Crystal, Space group, System, Theory, Remark, Result
trigonal Pb₃Zn₃V₂PoO₁₄, P321, -, DFT (r2SCAN), -, average net Bader charge per Pb atom 1.49 e; average net Bader charge per Zn atom 1.37 e; average net Bader charge per V atom 2.23 e; average net Bader charge per Po atom 3.00 e; average net Bader charge per O atom -1.15 e
In4AsP3, P-43m, interstitial Be, a hydrogen-like model (on r²SCAN+rVV10's band mass), a hydrogen-like estimate, donor energy level below the bottom of the conduction band 0.01 eV; energy separation between the deepest defect level and the nearest band edge 0.03 eV
BaCaPt2Ga4, Amm2, -, DFT (r2SCAN), -, bulk resistivity times mean free path along the axis where the product is largest 21.9 ×10⁻¹⁶ Ω m²
monoclinic Li₂B₂Se₅, C2/c, -, GW (G0W0@HSE06), -, theoretical electronic band gap 3.1 eV